First-principles data

GGA-PBEsol predicts that Ag₂CuSbTe₄ in I4̄2m (+2% uniaxial strain along [100]) has a wavenumber of the lowest-lying optical phonon at the Brillouin zone centre (negative if imaginary) of 37.34 cm-1.

isotropic Eliashberg theory in r2SCAN gives GaV₄N₃ in P6₃/mmc (spin-orbit: if heavy) a r2SCAN-based isotropic Migdal–Eliashberg critical temperature corrected for spin-orbit interaction where applicable of 3.4 K.

vdW-DF-cx predicts that a (110)-oriented slab of Y₃Pt₂Ni (about 12 Å thick ({110} on the underlying cubic axes), with Au for the outermost Pt) (remark: doubtful) has an electronic density of states near the Fermi level (within about 0.2 eV) of 0.563 states/eV per atom.

MS2 gives barium nickel tungstate in Fm3̄m a ΔH_f of -2.47 eV/atom.

r²SCAN gives a mercury atom occupying an indium lattice site (Hg_{In}) (site 2 of 2) in KInCl₃ in R3̄ (1 in 8) a calculated maximum bandgap in the neighbourhood of the Fermi energy of 1.767 eV and a calculated HOMO-LUMO gap of 0.000 eV.

r²SCAN predicts that Y₂Fe₂Si₂C (001) in C2/m (YSi termination above Fe) has an on-site magnetic moment μ of the outermost Fe atoms of 1.50 μ_B.

r²SCAN predicts that YFeSi₂ in P2₁/m has a stiffness coefficient c44 of 82.1 GPa, a stiffness coefficient c55 of 66.8 GPa, a stiffness coefficient c66 of 89.1 GPa, a stiffness coefficient c15 of -8.8 GPa, a stiffness coefficient c25 of 19.3 GPa and a stiffness coefficient c35 of -24.3 GPa.

r²SCAN gives Y3Co2Au in P4/mmm a DOS at E_F with SOC of 0.43 per eV per atom.

HSE predicts that potassium tetrafluoroferrate(III) in Pnma has a max abs(m) in Fe atomic spheres of 4.07 μ_B and a max abs(m) in F atomic spheres of 0.11 μ_B.

r²SCAN gives MgNiP in Pnma a reflectivity (450 nm) of 43 %, a reflectivity (550 nm) of 33 %, a reflectivity (633 nm) of 29 % and a reflectivity (650 nm) of 29 %.

r2SCAN with HSE06 band edges gives Mg on Li's site in Li3AlF6 in Pna21 (site 4a at 0.1 0.05 0, in the growth that favours it most) a formation energy in the +1 charge state with the Fermi level at the valence band maximum of -6.44 eV and a formation energy in the -1 charge state with the Fermi level at the valence band maximum of 11.67 eV.

r2SCAN+U predicts that CsNiGaF6 in P312 has an atomic volume of 17.3 Å^3/atom.

r²SCAN predicts that Zr2NbAl in Cmcm (remark: metallic, and in good metals electrons carry most of the heat) has a B/G ratio of 2.83, a longitudinal elastic wave velocity (v_l) of 5.23 km/s, a transverse sound velocity of 2.56 km/s, a mean sound speed of 2.88 km/s, a Debye temperature θ_D of 317 K and a minimum lattice thermal conductivity κ_min of 0.79 W/m·K.

HSE06+SOC gives RuPS in P2₁/c a S_undoped(600 K) with DOS scattering of 470 μV K⁻¹ and a S_undoped(900 K) with DOS scattering of 303 μV K⁻¹.

r²SCAN predicts that Ta₅W₃ in P4/mmm has a percent a-axis strain at 1% volumetric strain of 0.33 and a percent expansion of the c axis for 1% volume expansion of 0.34.

r²SCAN predicts that BaSbAs (112̄0) in P3m1 (7.2 Å film) has a work function φ of 3.13 eV.